formula & space group & theory & result \\
\hline
delafossite YCuO₂ & R-3m & PBEsol & unit cell volume (hexagonal axes) 180.6 Å³; number of formula units Z 3 \\
ZrRuSi & P21/m & r²SCAN+rVV10 & unit cell volume (Z = 2) 96.23 Å³; volume per atom 16.04 Å³ \\
CoNiAl₃ & P3m1 & r2SCAN & volume of the unit cell (5 atoms) 67.00 Å³ \\
D022-MgAl₃ & - & r2SCAN & cell volume (8 atoms) 138.1 Å³ \\
Cs₂Pt₄Ge₃Si & Pnma & r2SCAN & cell volume V 1040 Å³; number of formula units Z 4 \\
BaCr2F7 & Cc & r2SCAN & unit cell volume (Z = 4) 545.2 Å³ \\
BaCo₂Ge₂ & I4/mmm & HSE06 & unit cell volume 193.1 Å³; number of formula units Z 2; volume per atom 19.31 Å³ \\
Ru₄AgPt₃Al₈ & I4/mmm & PET-OMat-S (machine-learned potential) & conventional cell volume (32 atoms) 451.0 Å³; volume per atom 14.09 Å³ \\
Heusler ZrCu₂Al & Fm-3m & MACE-MPA-0 (machine-learned potential) & conventional cell volume (16 atoms) 243.4 Å³ \\
YTa₃O₉ & P2₁ & r2SCAN & unit cell volume 321.9 Å³; number of formula units Z 2; volume per atom 12.38 Å³ \\
Au2CdHfSn2 & R3m & PET-OMAD-S (machine-learned potential) & unit cell volume (hexagonal axes, 18 atoms) 404.1 Å³ \\
Pt₂B & P6₃/mmc & optB88-vdW & unit cell volume 78.66 Å³; number of formula units Z 2 \\
B₄PAs₂Sb & Pmm2 & PBE & unit cell volume (8 atoms) 114.8 Å³ \\
TaCu & P-6m2 & LDA & unit cell volume 29.27 Å³; number of formula units Z 1 \\
CuSnO₂ & P4mm & PBE+D3(BJ) & unit cell volume 60.20 Å³; number of atoms in the cell 4 \\
La3MoO7 & P212121 & r²SCAN+U & unit cell volume (44 atoms) 657.4 Å³; volume per atom 14.94 Å³ \\